Computed values

r2SCAN+rVV10 run on Ag2Al2TeSe3 (C2) finished: constant-volume heat capacity (Cv, 50 K) = 79.2 J/(mol K), constant-volume heat capacity (Cv, 100 K) = 129.6 J/(mol K), constant-volume heat capacity (Cv, 200 K) = 172.0 J/(mol K), constant-volume heat capacity (Cv, 298 K) = 185.6 J/(mol K), constant-volume heat capacity (Cv, 600 K) = 196.0 J/(mol K), constant-volume heat capacity (Cv, 1000 K) = 198.4 J/(mol K)
first-order quasi-harmonic phonons in HSE06 (with r2SCAN's k-mesh correction) run on AlSiCN (Pmc21) finished: mean linear thermal expansivity α_V/3 at 300 K from HSE06 = 3.0 ppm/°C, mean α_L (HSE06, 300–1000 K) = 4.9 ppm/°C, Grüneisen γ (300 K, HSE06) = 0.84, HSE06 thermal pressure coefficient at 300 K = 1.92 MPa/K, HSE06 bulk modulus (Reuss average) at 300 K = 209.7 GPa, C_p(300 K) from HSE06 = 57.6 J/(mol K)
r2SCAN run on MgHfPd3 (Cm) finished: E_hull = 95 meV/atom, cohesive energy of the solid = 4.76 eV atom⁻¹, electronic density of states at the Fermi level N(E_F) = 0.49 per eV per atom, unrenormalised electronic heat capacity coefficient = 5.80 mJ/(mol K²), crystallographic density D_x = 10.58 g/cm³, E_form (SOC) = -0.688 eV atom⁻¹
r2SCAN+rVV10 run on Ag2ScGaSe4 (I-4) finished: constant-volume heat capacity (Cv, 50 K) = 84.8 J/(mol K), constant-volume heat capacity (Cv, 100 K) = 140.0 J/(mol K), constant-volume heat capacity (Cv, 200 K) = 179.2 J/(mol K), constant-volume heat capacity (Cv, 298 K) = 189.6 J/(mol K), constant-volume heat capacity (Cv, 600 K) = 196.8 J/(mol K), constant-volume heat capacity (Cv, 1000 K) = 198.4 J/(mol K)